W₂RuIr (Pmma)
functional: DFT-r2SCAN
5d orbital population per W atom (occupied states): 4.9
W 5d-band center vs. E_F (occupied states): -3.04 eV
4d orbital population per Ru atom (occupied states): 7.2
Ru 4d-band center vs. E_F (occupied states): -2.79 eV
5d orbital population per Ir atom (occupied states): 7.8
Ir 5d-band center vs. E_F (occupied states): -3.63 eV

Ba₃Tb₂IrO₉ (P-3m1)
functional: DFT-r2SCAN
2p orbital population per O atom (occupied states): 5.0
mean energy of the filled oxygen 2p states measured from the valence band edge: -2.00 eV

C₆H₆BrNO (P2₁/c)
functional: r2SCAN+rVV10
2p orbital population per C atom (occupied states): 2.8
mean energy of the filled carbon 2p states measured from the valence band edge: -5.13 eV
1s orbital population per H atom (occupied states): 0.7
mean energy of the filled hydrogen 1s states measured from the valence band edge: -5.54 eV
2p orbital population per O atom (occupied states): 4.6
mean energy of the filled oxygen 2p states measured from the valence band edge: -2.32 eV

Al₂CTe (I-42d)
functional: DFT-r2SCAN
3p orbital population per Al atom (occupied states): 1.6
2p orbital population per C atom (occupied states): 3.9
mean energy of the filled carbon 2p states measured from the valence band edge: -2.50 eV
5s orbital population per Te atom (occupied states): 1.6
mean energy of the filled tellurium 5s states measured from the valence band edge: -11.09 eV
5p orbital population per Te atom (occupied states): 4.4